DFT results

Task: estimate the HSE06 with spin–orbit coupling result for electrons in Li2UMo2O10 (space group P-1) (remark: The electrons are so heavy that they may hop rather than move in bands, which the calculation assumes).
Answer: Seebeck coefficient S at T = 600 K and doping concentration 1e+18 cm⁻³ -771 uV/K, Seebeck coefficient S at T = 600 K and doping concentration 1e+19 cm⁻³ -573 uV/K, Seebeck coefficient S at T = 600 K and doping concentration 1e+20 cm⁻³ -374 uV/K and Seebeck coefficient S at T = 600 K and doping concentration 1e+21 cm⁻³ -168 uV/K

Q: What does r2SCAN with spin–orbit coupling give for electron carriers in Al2Ca3Si2 (space group Immm, No. 71) (remark: The undoped crystal's own electrons and holes change the coefficient by 10 μV/K or more up to 10²¹ per cm³ at 300 K, up to 10²¹ at 600 K and up to 10²¹ at 900 K, and the second set's often at heavier doping and lower temperature too. Those values, of which some even have their sign reversed, hang on the overlap, and on giving electrons and holes the same relaxation time. r2SCAN can close a real gap. HSE06 gives these bands no gap)?
A: The Seebeck coefficient S at T = 600 K and doping concentration 1e+18 cm⁻³ is -2 uV/K, the Seebeck coefficient S at T = 600 K and doping concentration 1e+19 cm⁻³ is -2 uV/K and the Seebeck coefficient S at T = 600 K and doping concentration 1e+21 cm⁻³ is 0 uV/K.